Calculated properties

When valence-band holes in tetragonal AgGaGeSe₄ in I4̄ is calculated with HSE06 with spin–orbit coupling, the (PF/τ)_max (300 K) is 33 ×10¹⁰ W/(m K² s), the (PF/τ)_max (600 K) is 55 ×10¹⁰ W/(m K² s) and the (PF/τ)_max (900 K) is 59 ×10¹⁰ W/(m K² s). We ran HSE06 with spin–orbit coupling on conduction electrons in monoclinic Ag₂Al₂STe₃ in C2 and found that its highest power factor normalised by the relaxation time at 600 K with a Seebeck coefficient of magnitude no less than 100 microvolts per K is 4.6 ×10¹⁰ W/(m K² s) and its highest power factor normalised by the relaxation time at 900 K with a Seebeck coefficient of magnitude no less than 100 microvolts per K is 9.9 ×10¹⁰ W/(m K² s). When valence-band holes in tetragonal Cd₂SeTe in I4̄2d is calculated with r2SCAN with spin–orbit coupling (remark: The undoped crystal's own electrons and holes change the coefficient by 10 μV/K or more up to 10¹⁸ per cm³ at 900 K, and the second set's often at heavier doping and lower temperature too. Those values hang on the gap, and on giving electrons and holes the same relaxation time. r2SCAN usually makes a gap too narrow. HSE06 gives these bands a gap of 1.27 eV), the (PF/τ)_max (300 K) is 6.2 ×10¹⁰ W/(m K² s), the (PF/τ)_max (600 K) is 18 ×10¹⁰ W/(m K² s) and the (PF/τ)_max (900 K) is 35 ×10¹⁰ W/(m K² s). When valence-band holes in orthorhombic CdCu₂S₂Se₂Si in Fmm2 is calculated with r2SCAN with spin–orbit coupling (remark: The undoped crystal's own electrons and holes change the coefficient by 10 μV/K or more up to 10¹⁸ per cm³ at 900 K, and the second set's often at heavier doping and lower temperature too. Those values hang on the gap, and on giving electrons and holes the same relaxation time. r2SCAN usually makes a gap too narrow. HSE06 gives these bands a gap of 1.86 eV), the (PF/τ)_max (300 K) is 31 ×10¹⁰ W/(m K² s), the (PF/τ)_max (600 K) is 67 ×10¹⁰ W/(m K² s) and the (PF/τ)_max (900 K) is 84 ×10¹⁰ W/(m K² s). When holes in Cu2HgGeSe3S in Cm is calculated with r2SCAN with spin–orbit coupling (remark: The undoped crystal's own electrons and holes change the coefficient by 10 μV/K or more up to 10¹⁹ per cm³ at 300 K, up to 10²⁰ at 600 K and up to 10²⁰ at 900 K, and the second set's often at heavier doping and lower temperature too. Those values, of which some even have their sign reversed, hang on the gap, and on giving electrons and holes the same relaxation time. r2SCAN usually makes a gap too narrow. HSE06 gives these bands a gap of 0.58 eV), the (PF/τ)_max (300 K) is 13 ×10¹⁰ W/(m K² s), the (PF/τ)_max (600 K) is 40 ×10¹⁰ W/(m K² s) and the (PF/τ)_max (900 K) is 66 ×10¹⁰ W/(m K² s). When valence-band holes in rhombohedral CsF₆Nb in R3̄ is calculated with r2SCAN with spin–orbit coupling (remark: The holes are so heavy that they may hop rather than move in bands, which the calculation assumes), the (PF/τ)_max (300 K) is 5.7 ×10¹⁰ W/(m K² s), the (PF/τ)_max (600 K) is 5.6 ×10¹⁰ W/(m K² s) and the (PF/τ)_max (900 K) is 5.3 ×10¹⁰ W/(m K² s). When valence-band holes in monoclinic CaGaO₅Ta in C2/c is calculated with HSE06 with spin–orbit coupling, the (PF/τ)_max (300 K) is 14 ×10¹⁰ W/(m K² s), the (PF/τ)_max (600 K) is 27 ×10¹⁰ W/(m K² s) and the (PF/τ)_max (900 K) is 32 ×10¹⁰ W/(m K² s). We ran HSE06 with spin–orbit coupling on conduction electrons in hR6-CaSi₂ and found that its (PF/τ)_max (300 K) is 1.6 ×10¹⁰ W/(m K² s) and its (PF/τ)_max (600 K) is 6.0 ×10¹⁰ W/(m K² s). When valence-band holes in CuAu-ordered AlAs₂In in P4̄m2 is calculated with HSE06 with spin–orbit coupling, the highest power factor normalised by the relaxation time at 300 K with a Seebeck coefficient of magnitude no less than 100 microvolts per K is 6.3 ×10¹⁰ W/(m K² s) and the highest power factor normalised by the relaxation time at 600 K with a Seebeck coefficient of magnitude no less than 100 microvolts per K is 26 ×10¹⁰ W/(m K² s). When conduction electrons in orthorhombic BrNO₃ in P2₁2₁2₁ is calculated with r2SCAN with spin–orbit coupling, the highest power factor normalised by the relaxation time at 300 K with a Seebeck coefficient of magnitude no less than 100 microvolts per K is 36 ×10¹⁰ W/(m K² s). We ran r2SCAN with spin–orbit coupling on valence-band holes in monoclinic BaO₃Te in P2₁/m and found that its (PF/τ)_max (300 K) is 23 ×10¹⁰ W/(m K² s), its (PF/τ)_max (600 K) is 36 ×10¹⁰ W/(m K² s) and its (PF/τ)_max (900 K) is 43 ×10¹⁰ W/(m K² s). We ran HSE06 with spin–orbit coupling on conduction electrons in B₂CaO₄(I) and found that its (PF/τ)_max (300 K) is 3.1 ×10¹⁰ W/(m K² s), its (PF/τ)_max (600 K) is 9.0 ×10¹⁰ W/(m K² s) and its (PF/τ)_max (900 K) is 16 ×10¹⁰ W/(m K² s). We ran r2SCAN with spin–orbit coupling on valence-band holes in half-Heusler BiPdY (remark: The undoped crystal's own electrons and holes change the coefficient by 10 μV/K or more up to 10¹⁹ per cm³ at 300 K, up to 10²⁰ at 600 K and up to 10²⁰ at 900 K, and the second set's often at heavier doping and lower temperature too. Those values, of which some even have their sign reversed, hang on the gap, and on giving electrons and holes the same relaxation time. HSE06 gives these bands a gap of 0.12 eV) and found that its highest power factor normalised by the relaxation time at 300 K with a Seebeck coefficient of magnitude no less than 100 microvolts per K is 3.4 ×10¹⁰ W/(m K² s) and its highest power factor normalised by the relaxation time at 600 K with a Seebeck coefficient of magnitude no less than 100 microvolts per K is 7.9 ×10¹⁰ W/(m K² s). We ran r2SCAN with spin–orbit coupling on conduction electrons in rhombohedral Al₃B₄LaO₁₂ in R32 (remark: The electrons are so heavy that they may hop rather than move in bands, which the calculation assumes) and found that its (PF/τ)_max (300 K) is 3.0 ×10¹⁰ W/(m K² s), its (PF/τ)_max (600 K) is 2.2 ×10¹⁰ W/(m K² s) and its (PF/τ)_max (900 K) is 1.8 ×10¹⁰ W/(m K² s). When conduction electrons in orthorhombic AlPS₂Se₂ in P222 is calculated with HSE06 with spin–orbit coupling, the (PF/τ)_max (300 K) is 5.5 ×10¹⁰ W/(m K² s), the (PF/τ)_max (600 K) is 14 ×10¹⁰ W/(m K² s) and the (PF/τ)_max (900 K) is 17 ×10¹⁰ W/(m K² s). We ran HSE06 with spin–orbit coupling on conduction electrons in elpasolite BiCl₆Cs₂Na and found that its highest power factor normalised by the relaxation time at 300 K with a Seebeck coefficient of magnitude no less than 100 microvolts per K is 7.5 ×10¹⁰ W/(m K² s). We ran HSE06 with spin–orbit coupling on electrons in RbY2CuS4 in Cmcm and found that its (PF/τ)_max (300 K) is 5.1 ×10¹⁰ W/(m K² s), its (PF/τ)_max (600 K) is 15 ×10¹⁰ W/(m K² s) and its (PF/τ)_max (900 K) is 24 ×10¹⁰ W/(m K² s). We ran r2SCAN with spin–orbit coupling on valence-band holes in tetragonal Ba₂O₇SrTi₂ in I4/mmm and found that its (PF/τ)_max (300 K) is 22 ×10¹⁰ W/(m K² s), its (PF/τ)_max (600 K) is 38 ×10¹⁰ W/(m K² s) and its (PF/τ)_max (900 K) is 49 ×10¹⁰ W/(m K² s). When valence-band holes in monoclinic CaGaO₅Sb in C2/c is calculated with r2SCAN with spin–orbit coupling, the (PF/τ)_max (300 K) is 12 ×10¹⁰ W/(m K² s), the (PF/τ)_max (600 K) is 21 ×10¹⁰ W/(m K² s) and the (PF/τ)_max (900 K) is 24 ×10¹⁰ W/(m K² s). We ran r2SCAN with spin–orbit coupling on conduction electrons in Nowotny–Juza AsLiZn and found that its (PF/τ)_max (300 K) is 6.6 ×10¹⁰ W/(m K² s), its (PF/τ)_max (600 K) is 22 ×10¹⁰ W/(m K² s) and its (PF/τ)_max (900 K) is 53 ×10¹⁰ W/(m K² s). When conduction electrons in trigonal Ag₂F₆Ti in P3̄1m is calculated with HSE06 with spin–orbit coupling (remark: The electrons are so heavy that they may hop rather than move in bands, which the calculation assumes), the (PF/τ)_max (300 K) is 16 ×10¹⁰ W/(m K² s), the (PF/τ)_max (600 K) is 13 ×10¹⁰ W/(m K² s) and the (PF/τ)_max (900 K) is 9.8 ×10¹⁰ W/(m K² s). We ran r2SCAN with spin–orbit coupling on conduction electrons in tetragonal AgSe₂Y in P4̄2₁m and found that its (PF/τ)_max (300 K) is 9.7 ×10¹⁰ W/(m K² s), its (PF/τ)_max (600 K) is 34 ×10¹⁰ W/(m K² s) and its (PF/τ)_max (900 K) is 61 ×10¹⁰ W/(m K² s). When conduction electrons in orthorhombic BF₄Rb in Pnma is calculated with HSE06 with spin–orbit coupling, the (PF/τ)_max (600 K) is 8.8 ×10¹⁰ W/(m K² s) and the (PF/τ)_max (900 K) is 16 ×10¹⁰ W/(m K² s). We ran HSE06 with spin–orbit coupling on conduction electrons in monoclinic Na₄O₁₂Ti₅ in C2/m and found that its (PF/τ)_max (300 K) is 14 ×10¹⁰ W/(m K² s), its (PF/τ)_max (600 K) is 23 ×10¹⁰ W/(m K² s) and its (PF/τ)_max (900 K) is 29 ×10¹⁰ W/(m K² s). We ran r2SCAN with spin–orbit coupling on conduction electrons in rhombohedral Be₂F₈K₂Pb in R3̄m and found that its (PF/τ)_max (300 K) is 10 ×10¹⁰ W/(m K² s), its (PF/τ)_max (600 K) is 9.2 ×10¹⁰ W/(m K² s) and its (PF/τ)_max (900 K) is 7.1 ×10¹⁰ W/(m K² s). When valence-band holes in trigonal Ba₃Bi₂O₉Te in P3̄c1 is calculated with r2SCAN with spin–orbit coupling, the (PF/τ)_max (300 K) is 16 ×10¹⁰ W/(m K² s), the (PF/τ)_max (600 K) is 22 ×10¹⁰ W/(m K² s) and the (PF/τ)_max (900 K) is 25 ×10¹⁰ W/(m K² s). We ran HSE06 with spin–orbit coupling on valence-band holes in orthorhombic F₃ISn₂ in Cmcm and found that its (PF/τ)_max (300 K) is 11 ×10¹⁰ W/(m K² s), its (PF/τ)_max (600 K) is 28 ×10¹⁰ W/(m K² s) and its (PF/τ)_max (900 K) is 41 ×10¹⁰ W/(m K² s). We ran r2SCAN with spin–orbit coupling on valence-band holes in monoclinic LaO₆SbSr₂ in P2₁/c and found that its (PF/τ)_max (300 K) is 11 ×10¹⁰ W/(m K² s), its (PF/τ)_max (600 K) is 16 ×10¹⁰ W/(m K² s) and its (PF/τ)_max (900 K) is 18 ×10¹⁰ W/(m K² s). When conduction electrons in tetragonal O₃W in P4/ncc is calculated with r2SCAN with spin–orbit coupling, the (PF/τ)_max (300 K) is 14 ×10¹⁰ W/(m K² s), the (PF/τ)_max (600 K) is 28 ×10¹⁰ W/(m K² s) and the (PF/τ)_max (900 K) is 40 ×10¹⁰ W/(m K² s). We ran r2SCAN with spin–orbit coupling on holes in SrZnF4 in I41/a (remark: The holes are so heavy that they may hop rather than move in bands, which the calculation assumes) and found that its (PF/τ)_max (300 K) is 8.8 ×10¹⁰ W/(m K² s), its (PF/τ)_max (600 K) is 8.1 ×10¹⁰ W/(m K² s) and its (PF/τ)_max (900 K) is 7.5 ×10¹⁰ W/(m K² s). When holes in Ga2SnTe in I-42d is calculated with r2SCAN with spin–orbit coupling (remark: The undoped crystal's own electrons and holes change the coefficient by 10 μV/K or more up to 10¹⁹ per cm³ at 600 K and up to 10¹⁹ at 900 K, and the second set's often at heavier doping and lower temperature too. Those values, of which some even have their sign reversed, hang on the gap, and on giving electrons and holes the same relaxation time. r2SCAN usually makes a gap too narrow. HSE06 gives these bands a gap of 0.56 eV), the highest power factor normalised by the relaxation time at 300 K with a Seebeck coefficient of magnitude no less than 100 microvolts per K is 4.5 ×10¹⁰ W/(m K² s) and the highest power factor normalised by the relaxation time at 600 K with a Seebeck coefficient of magnitude no less than 100 microvolts per K is 19 ×10¹⁰ W/(m K² s). When valence-band holes in orthorhombic AsPSr₂Zn in Cmc2₁ is calculated with HSE06 with spin–orbit coupling, the highest power factor normalised by the relaxation time at 300 K with a Seebeck coefficient of magnitude no less than 100 microvolts per K is 4.1 ×10¹⁰ W/(m K² s) and the highest power factor normalised by the relaxation time at 600 K with a Seebeck coefficient of magnitude no less than 100 microvolts per K is 16 ×10¹⁰ W/(m K² s).